We ran HSE06 on rhombohedral CuGaS2 [R-3m, no. 166] and found that its unit cell volume (hexagonal axes, Z = 3) is 232.2 Å³ and its volume per atom is 19.35 Å³.
We ran r2SCAN+D3(BJ) on rhombohedral GaBiSe3 [R3m, no. 160] and found that its unit cell volume (hexagonal axes) is 378.1 Å³ and its number of formula units Z is 3.
We ran r2SCAN+rVV10 on monoclinic CdO2Cl2 [C2/m, no. 12] and found that its unit cell volume (Z = 2) is 214.3 Å³.
We ran r2SCAN+D3 on hexagonal CrH [P63/mmc] and found that its volume of the conventional unit cell (Z = 2) is 30.28 Å³.
When InZn5 [P4/mmm] is calculated with PBEsol, the unit-cell volume (6 atoms) is 96.53 Å³ and the volume per atom is 16.09 Å³.
We ran PBE on orthorhombic Zr2HfO6 [Immm, no. 71] and found that its unit cell volume (Z = 2) is 199.3 Å³.
When Sn4SeS3 [Pm-3m] is calculated with PET-MAD-S 1.6 (machine-learned potential), the volume of the conventional unit cell is 203.5 Å³ and the number of atoms in the cell is 8.
We ran EAM (force field) on monoclinic ordered W0.25Mo0.75 [P2/m, no. 10] and found that its unit cell volume is 63.00 Å³ and its number of atoms in the cell is 4.
When trigonal PdCoHf2Ge2 [P3m1, no. 156] is calculated with r2SCAN-L, the volume of the conventional unit cell is 98.77 Å³ and the number of atoms in the cell is 6.
We ran r2SCAN+rVV10 on monoclinic VRhSe4 [Cm, no. 8] and found that its conventional cell volume (Z = 2) is 242.9 Å³.
We ran r2SCAN+rVV10 on glaserite-type K1.5Na0.5SeO4 and found that its unit cell volume (14 atoms) is 214.9 Å³.
We ran r²SCAN on cubic Ni2MgO4 [Fd-3m, no. 227] and found that its unit-cell volume is 552.2 Å³ and its number of formula units Z is 8.